First-principles data

crystal & symmetry & method & result \\
\hline
CoCrGaO$_{4}$ & P4$_{1}$22 & r2SCAN+U & phonon entropy at 50 K 3.5 J/(mol K); phonon entropy at 100 K 20.3 J/(mol K); phonon entropy at 200 K 67.2 J/(mol K); phonon entropy at 298 K 112.7 J/(mol K); phonon entropy at 600 K 216.3 J/(mol K); phonon entropy at 1000 K 301.0 J/(mol K) \\
Yb2O2(CN2) & P-3m1 & r²SCAN & phonon entropy at 50 K 9.8 J/(mol K); phonon entropy at 100 K 37.1 J/(mol K); phonon entropy at 200 K 93.8 J/(mol K); phonon entropy at 298 K 140.0 J/(mol K); phonon entropy at 600 K 239.4 J/(mol K); phonon entropy at 1000 K 320.6 J/(mol K) \\
SrAg7F12 & Cm & r²SCAN & E above hull 45 meV atom⁻¹; atomization energy per atom 3.28 eV per atom; electronic DOS g(E$_{F}$) 0.09 per eV per atom; γ$_{bare}$ 4.4 mJ/(mol K²); D$_{calc}$ 5.90 g/cm3 \\
hR24-tungsten triboride (WB3) & R-3m & r2SCAN, harmonic & r2SCAN vibrational entropy at 298 K 46.8 J/(mol K); highest q = 0 phonon frequency from the analytic part of the r2SCAN dynamical matrix 976 1/cm; r2SCAN most negative phonon frequency (0 if no imaginary modes) 0 1/cm; min ω$_{opt}$(Γ) (r2SCAN, < 0 if imaginary) 192 1/cm; mean phonon wavenumber at the r²SCAN level 555 1/cm; zero-point energy (r2SCAN) 103.2 meV atom⁻¹ \\
BiLa$_{2}$N & P4/nmm & r2SCAN+rVV10 & E above hull 0.0 meV atom⁻¹; atomization energy per atom 5.47 eV per atom; electronic DOS g(E$_{F}$) 0.06 per eV per atom; γ$_{bare}$ 0.60 mJ/(mol K²); D$_{calc}$ 7.57 g/cm3; energy of formation including the spin-orbit interaction -1.514 eV per atom \\
Ag$_{2}$AlInSr & Imm2 & r²SCAN & E above hull 72 meV atom⁻¹; atomization energy per atom 2.99 eV per atom; electronic DOS g(E$_{F}$) 0.38 per eV per atom; γ$_{bare}$ 4.50 mJ/(mol K²); D$_{calc}$ 6.18 g/cm3 \\
Y3Ni2In3 & P-62m & r²SCAN & E above hull 48 meV atom⁻¹; atomization energy per atom 4.14 eV per atom; electronic DOS g(E$_{F}$) 0.64 per eV per atom; γ$_{bare}$ 12.08 mJ/(mol K²); D$_{calc}$ 6.87 g/cm3 \\
Al$_{5}$As$_{3}$S$_{3}$ & Pmm2 & r²SCAN & C$_{V}$ at 50 K 51 J/(mol K); C$_{V}$ at 100 K 119 J/(mol K); C$_{V}$ at 200 K 202 J/(mol K); C$_{V}$ at 298 K 236 J/(mol K); C$_{V}$ at 600 K 264 J/(mol K); C$_{V}$ at 1000 K 271 J/(mol K) \\
Mo$_{2}$O$_{12}$Y$_{5}$ & C2/m & PBEsol+DMFT at 600 K & percentage of magnetic-ion-derived states at the poorer edge of the DMFT gap E$_{g}$, reported as 0 if E$_{g}$ is zero or set by a wide band 0.00 %; electronic heat capacity coefficient by DMFT 48 mJ/(mol K²) \\
KPbPu2Br8 & P2/m & r2SCAN+rVV10 & E above hull 89 meV atom⁻¹; atomization energy per atom 3.62 eV per atom; electronic DOS g(E$_{F}$) 0.45 per eV per atom; γ$_{bare}$ 12.7 mJ/(mol K²); D$_{calc}$ 5.24 g/cm3; energy of formation including the spin-orbit interaction -1.618 eV per atom \\
Cu$_{2}$In$_{2}$IrPtTi$_{2}$ & P-4m2 & r²SCAN & E above hull 68 meV atom⁻¹; atomization energy per atom 4.82 eV per atom; electronic DOS g(E$_{F}$) 0.64 per eV per atom; γ$_{bare}$ 12.00 mJ/(mol K²); D$_{calc}$ 11.14 g/cm3; energy of formation including the spin-orbit interaction -0.468 eV per atom \\
Ba6Sr3In & P21/m & r²SCAN & E above hull 41 meV atom⁻¹; atomization energy per atom 2.11 eV per atom; electronic DOS g(E$_{F}$) 0.71 per eV per atom; γ$_{bare}$ 16.8 mJ/(mol K²); D$_{calc}$ 3.39 g/cm3 \\